Simulation summary

trigonal Pb2EuS3 (space group P-3m1) by r2SCAN+rVV10 → energy above the ground-state hull 15 meV atom⁻¹, cohesive energy per atom 4.24 eV per atom, electronic density of states at the Fermi level N(EF) 0.06 per eV per atom, Sommerfeld parameter γ from the bare DOS at EF 0.84 mJ/(mol K²), crystallographic density Dx 7.03 g/cm3, SOC-corrected formation energy -1.185 eV per atom